Calculated properties

compound  symmetry  method  result
Mn2AlGe  I4mm  r2SCAN+rVV10  volume of the unit cell 105.7 Å³; number of formula units Z 2
Ti3Cu4Sn2  P-62m  optB88-vdW  volume of the unit cell (Z = 1) 145.9 Å³
Cl1 Mn1 O1  P2_1/m  r2SCAN+rVV10  volume of the unit cell (6 atoms) 98.58 Å³
B2 Na2 Se7  C2/c  r2SCAN+rVV10  volume of the unit cell 1022 Å³; number of formula units Z 4